Calculated properties

PET-MAD-S 1.6 (machine-learned potential) gives CaZr5N6 [C2/m] a unit-cell volume (24 atoms) of 296.8 Å³ and a volume per atom of 12.37 Å³.
PBEsol predicts that magnesium metastannate [Cm] has a unit-cell volume of 222.5 Å³, a number of atoms in the cell of 20 and a volume per atom of 11.12 Å³.
PBEsol predicts that WZr2HfCl12 [R-3m] has a unit-cell volume (hexagonal axes) of 1391 Å³ and a number of formula units Z of 3.
r2SCAN+rVV10 predicts that Ga2InNaS4 [I4/m] has a unit-cell volume of 368.8 Å³ and a number of formula units Z of 2.
HSE06 gives Ga7MnAg8O16 [C2/m] a unit-cell volume (Z = 2) of 773.8 Å³.
HSE06 gives chalcopyrite zinc germanium diarsenide [I-42d] a unit-cell volume (Z = 4) of 364.3 Å³.
PBE0 predicts that Ca10Ge16B6O51 [Pba2] has a unit-cell volume (Z = 2) of 1887 Å³.
PBE predicts that In2TeS [Pmn21] has a unit-cell volume (8 atoms) of 246.5 Å³ and a volume per atom of 30.81 Å³.
r2SCAN gives Cs2Zr7Ta2C6Bi4 [R-3] a unit-cell volume (hexagonal axes) of 1404 Å³ and a number of atoms in the cell of 63.
r2SCAN predicts that La3CS2 [C2/m] has a unit-cell volume of 582.5 Å³, a number of formula units Z of 4 and a volume per atom of 24.27 Å³.
PET-OMat-S (machine-learned potential) gives LaZrCoAu [Amm2] a unit-cell volume (Z = 2) of 172.5 Å³.
PBEsol gives TaCaB4 [P6/mmm] a unit-cell volume of 61.14 Å³ and a number of atoms in the cell of 6.
PBEsol gives scheelite-type strontium molybdate(VI) a unit-cell volume (24 atoms) of 345.9 Å³ and a volume per atom of 14.41 Å³.
PBE0 predicts that AlGaFe [I4mm] has a unit-cell volume of 74.51 Å³ and a number of atoms in the cell of 6.
B3LYP predicts that 2-MnP4 [P-1] has a unit-cell volume (Z = 2) of 150.9 Å³.
r2SCAN predicts that RaZrP2O8 [C2/m] has a unit-cell volume of 374.6 Å³, a number of formula units Z of 2 and a volume per atom of 15.61 Å³.
revPBE predicts that rock salt zirconium(III) nitride has a unit-cell volume of 98.08 Å³ and a number of formula units Z of 4.
PBEsol gives Pb2Sb2O4BrCl [Amm2] a unit-cell volume of 378.8 Å³ and a number of formula units Z of 2.
HISS predicts that Sc4C3 [I-43d] has a unit-cell volume of 369.5 Å³, a number of atoms in the cell of 28 and a volume per atom of 13.20 Å³.
r2SCAN gives Ga2Pd2Sm [I4/mmm] a unit-cell volume (Z = 2) of 186.1 Å³.
HSE06 predicts that Ir2InYO7 [Imma] has a unit-cell volume (Z = 4) of 505.1 Å³.
r2SCAN predicts that RuGd3O7 [Cmc21] has a unit-cell volume of 579.9 Å³ and a number of atoms in the cell of 44.
r2SCAN gives Sc4Pt2In [P63/mmc] a unit-cell volume (14 atoms) of 282.8 Å³.
r2SCAN predicts that W3TiZn4O12 [Cm] has a unit-cell volume of 882.4 Å³ and a number of atoms in the cell of 80.